## rhombohedral ordered Mg0.5Zn0.5Se (R-3m)
PBEsol on HSE06 bands with spin–orbit coupling results
hole mobility in the ab plane at 300 K: 16.67 cm² V⁻¹ s⁻¹
hole mobility along the c axis at 300 K: 6.507 cm² V⁻¹ s⁻¹
μ_h along the stress axis at 300 K: 6.507 cm² V⁻¹ s⁻¹
mean hole mobility transverse to the applied stress at 300 K: 16.67 cm² V⁻¹ s⁻¹

## ScInAlN3 (P3m1)
PBEsol on HSE06 bands with spin–orbit coupling results
hole mobility in the ab plane at 300 K: 44.70 cm² V⁻¹ s⁻¹
hole mobility along the c axis at 300 K: 156.5 cm² V⁻¹ s⁻¹
μ_h along the stress axis at 300 K: 156.5 cm² V⁻¹ s⁻¹
mean hole mobility transverse to the applied stress at 300 K: 44.70 cm² V⁻¹ s⁻¹